Simulation summary

When KMgVBr6 [C2/c, no. 15] is calculated with r2SCAN+U+rVV10, the electron effective mass is 8.50 m0. We ran r2SCAN meta-GGA on AlVO4 [C222_1, no. 20] and found that its electron effective mass is 4.10 m0.